* Cu9S5 in R-3m: DFT (PBEsol) unit cell volume (hexagonal axes) 599.3 Å³, number of formula units Z 3
* Sr5P8 in C2/m: r2SCAN+rVV10 unit cell volume 665.9 Å³, number of atoms in the cell 26, volume per atom 25.61 Å³
* LaRh3Zn2 in P6/mmm: DFT (r2SCAN) unit cell volume (6 atoms) 103.6 Å³, volume per atom 17.27 Å³
* HfZr2C2 in Fddd: DFT (r2SCAN) unit cell volume 1237 Å³, number of formula units Z 16
* Ca2BiNbO6 in Amm2: r2SCAN+rVV10 unit cell volume (Z = 2) 412.4 Å³, volume per atom 20.62 Å³
* Mn6Ga2C in Fm-3m: DFT (r2SCAN) unit cell volume 469.8 Å³, number of formula units Z 4, volume per atom 13.05 Å³
* BCl3 (boron trichloride) in P6_3/m: HSE06+D3 unit cell volume (Z = 2) 209.8 Å³, volume per atom 26.23 Å³
* GaAl3N4 in Cm: DFT (PBEsol) unit cell volume 171.0 Å³, number of formula units Z 2, volume per atom 10.69 Å³
* CsCoO2 in Pnma: r2SCAN+U unit cell volume (Z = 4) 292.8 Å³, volume per atom 18.30 Å³
* Nb6HgPb in Pm-3: DFT (r2SCAN) unit cell volume 150.1 Å³, number of atoms in the cell 8
* YPdP in P63/mmc: DFT (r2SCAN) unit cell volume (6 atoms) 112.7 Å³
* HgGaSbTe in R3m: rSCAN unit cell volume (hexagonal axes, 12 atoms) 384.5 Å³